Computed values

## BaCoO2 (space group P3121)
r2SCAN+U results
conventional cell volume: 202.0 Å³
number of formula units Z: 3

## delta-AuSn (space group P63/mmc)
SCAN results
conventional cell volume: 89.34 Å³
number of formula units Z: 2

## orthorhombic CrSb₂ (space group Pnnm, #58)
r2SCAN+rVV10 results
conventional cell volume (6 atoms): 138.4 Å³

## hexagonal Sc₂O (space group P6₃mc, #186)
r2SCAN+rVV10 results
conventional cell volume: 92.63 Å³
number of atoms in the cell: 6
volume per atom: 15.44 Å³

## monoclinic ordered PbS₀.₃₇₅Se₀.₆₂₅ (space group C2/m, #12)
GGA-PBE results
conventional cell volume: 921.5 Å³
number of atoms in the cell: 32
volume per atom: 28.80 Å³

## rhombohedral SrIn₂As₂ (space group R3̄m, #166)
DFT-LDA results
conventional cell volume (hexagonal axes, Z = 3): 409.4 Å³

## monoclinic ordered Ta₀.₅Nb₀.₅WSO₃ (space group Cm, #8)
PET-MAD-S 1.6 (machine-learned potential) results
conventional cell volume (24 atoms): 315.5 Å³
volume per atom: 13.14 Å³

## orthorhombic CdV₂O(PO₄)₂ (space group Pnma, #62)
r2SCAN+U results
conventional cell volume: 659.1 Å³
number of formula units Z: 4
volume per atom: 11.77 Å³

## Fe3GaN (space group Cmcm)
GGA-PBEsol results
conventional cell volume: 204.8 Å³
number of atoms in the cell: 20

## Hf4Zr2FeAs2 (space group Amm2)
HSE results
conventional cell volume: 339.8 Å³
number of atoms in the cell: 18

## MnNi (space group P4/mmm)
PET-OMat (a learned potential that was trained on PBE), at its own relaxed structure and not DFT's results
remark: in space group Pm-3m
conventional cell volume (Z = 1): 24.70 Å³
volume per atom: 12.35 Å³

## cubic LiPbH₃ (space group Pm3̄m, #221)
DFT-LDA results
conventional cell volume (Z = 1): 50.23 Å³

## tetragonal Sr₂PtGa₁₀ (space group I4/mmm, #139)
r²SCAN results
conventional cell volume: 519.5 Å³
number of atoms in the cell: 26

## tetragonal La₃Ir₂B₂N₃ (space group I4/mmm, #139)
r²SCAN results
conventional cell volume: 302.6 Å³
number of atoms in the cell: 20
volume per atom: 15.13 Å³

## tetragonal BeCdSn₂P₄ (space group I4̄, #82)
HSE results
conventional cell volume: 358.9 Å³
number of formula units Z: 2

## monoclinic La₂GaN₃ (space group C2/c, #15)
r2SCANh results
conventional cell volume: 744.5 Å³
number of atoms in the cell: 48

## Ag4Co3IrTe8 (space group R-3m)
r²SCAN results
conventional cell volume (hexagonal axes): 1234 Å³
number of atoms in the cell: 48

## rhombohedral ordered Na₀.₅Li₀.₅TaO₃ (space group R3, #146)
GGA-PBE results
conventional cell volume (hexagonal axes): 347.1 Å³
number of atoms in the cell: 30

## hexagonal Cs₂Pt (space group P6₃/mmc, #194)
DFT-LDA results
conventional cell volume: 188.1 Å³
number of atoms in the cell: 6

## tetragonal Hf₃TaFe₄ (space group P4/mmm, #123)
PET-OMat-S (machine-learned potential) results
conventional cell volume (8 atoms): 121.1 Å³
volume per atom: 15.14 Å³

## Mg2ZrCr (space group P4/nmm)
r²SCAN results
conventional cell volume: 325.4 Å³
number of atoms in the cell: 16

## rhombohedral CaTiO₃ (space group R3m, #160)
rigid-ion Morse (force field) results
remark: doubtful
conventional cell volume (hexagonal axes, Z = 3): 170.9 Å³

## monoclinic ordered Sn₀.₄Ge₀.₆Te (space group C2/m, #12)
MACE-MPA-0 (machine-learned potential) results
conventional cell volume (20 atoms): 584.2 Å³
volume per atom: 29.21 Å³

## InSeH (space group Pm)
DFT-LDA results
remark: doubtful: it relaxed to a cell whose proportions differ from the given one's by over 8%
conventional cell volume (6 atoms): 135.2 Å³

## tetragonal Hf₂SiGeO₈ (space group I4̄m2, #119)
PET-OMAD-S (machine-learned potential) results
conventional cell volume: 266.9 Å³
number of formula units Z: 2

## ZrSSe (space group P2/m)
r2SCAN+D3(BJ) results
conventional cell volume: 145.2 Å³
number of formula units Z: 2
volume per atom: 24.21 Å³

## BeCd2Te3 (space group P3m1)
PET-OMat-S (machine-learned potential) results
conventional cell volume: 379.4 Å³
number of atoms in the cell: 12

## hexagonal AuScO₂ (space group P6₃/mmc, #194)
r²SCAN results
conventional cell volume (8 atoms): 110.4 Å³

## Rb2ScAlF4Cl4 (space group I4/mmm)
r²SCAN results
conventional cell volume: 506.1 Å³
number of atoms in the cell: 24

## tetragonal YPd₂Si₂ (space group I4/mmm, #139)
DFT-LDA results
conventional cell volume: 162.7 Å³
number of formula units Z: 2

## BaAl4Se7 (space group Pc)
r2SCAN-L results
conventional cell volume (Z = 2): 638.4 Å³

## trigonal InAl₂As₃ (space group P3m1, #156)
GGA-PBEsol results
conventional cell volume: 147.6 Å³
number of atoms in the cell: 6